[DFT (r2SCAN)] BaFeRhP2 (I-4m2, #119), uniaxially strained by +0.5% along [001]: lowest optical phonon at the zone centre (negative if imaginary) = 85.03 cm⁻¹